| formula | space group | theory | remark | result |
|---|---|---|---|---|
| Sc₂Ir₅GeB₂ | P4/mbm | r2SCAN | - | quadrupole coupling size (Ge) 22.7 MHz; highest NQR line (Ge) 3.78 MHz; field gradient Vzz (B) -0.42 ×10²¹ V/m²; field gradient's asymmetry (B) 0.47; quadrupole coupling size (B) 0.413 MHz; highest NQR line (B) 0.214 MHz |
| Cs₂Mo₃O₉(SeO₃) | P6₃ | r2SCAN | - | field gradient Vzz (Mo) 7.56 ×10²¹ V/m²; field gradient's asymmetry (Mo) 0.32; quadrupole coupling size (Mo) 4.02 MHz; highest NQR line (Mo) 1.18 MHz; field gradient Vzz (Se) -37.5 ×10²¹ V/m²; field gradient's asymmetry (Se) 0.00 |
| PuHCl₂ | R3m | r2SCAN+rVV10 shifted to the HSE06 gap | - | refractive index at long wavelengths 1.96; electronic permittivity 3.84; refractive index at 589 nm 2.02; birefringence at long wavelengths 0.171; birefringence at 589 nm 0.224; Abbe number 15 |
| MgSiSe3 | P21/c | r2SCAN+rVV10 | - | electrons per atom (filled shells, Si 3p) 2.3; electrons per atom (filled shells, Se 4p) 4.7; band centre from the valence band top (filled shells, Se 4p) -2.43 eV |
| Ba₂SnSbP | P2₁/m | HSE06 with spin–orbit coupling | - | undoped conductivity over relaxation time (third, 300 K) 0.012 ×10¹⁸ per Ω m s; undoped conductivity over relaxation time (third, 600 K) 0.23 ×10¹⁸ per Ω m s; undoped conductivity over relaxation time (third, 900 K) 0.67 ×10¹⁸ per Ω m s |
| YbNi₅Si₃ | Pnma | r2SCAN | - | states at the Fermi level per eV per atom of its element (Yb 5d) 0.45; states at the Fermi level per eV per atom of its element (Yb 4f) 3.19; states at the Fermi level per eV per atom of its element (Ni 3d) 0.45; states at the Fermi level per eV per atom of its element (Si 3p) 0.31 |
| copper germanium sulfide (Cu₂GeS₃) | Imm2 | r2SCAN with spin–orbit coupling | The undoped crystal's own electrons and holes change the coefficient by 10 μV/K or more up to 10²⁰ per cm³ at 300 K, up to 10²⁰ at 600 K and up to 10²¹ at 900 K, and the second set's often at heavier doping and lower temperature too. Those values, of which some even have their sign reversed, hang on the overlap, and on giving electrons and holes the same relaxation time. r2SCAN can close a real gap. HSE06 gives these bands a gap of 0.65 eV | undoped conductivity over relaxation time (c, 300 K) 1.8 ×10¹⁸ per Ω m s; undoped conductivity over relaxation time (c, 600 K) 4.1 ×10¹⁸ per Ω m s; undoped conductivity over relaxation time (c, 900 K) 6.7 ×10¹⁸ per Ω m s |
| Sc2AsP | R-3m | r2SCAN | - | shear modulus 64.9 GPa; Young's modulus 159 GPa; Poisson ratio 0.23; density 4.14 g/cm³; hydrostatic bulk modulus 97.0 GPa; universal anisotropy index 0.34 |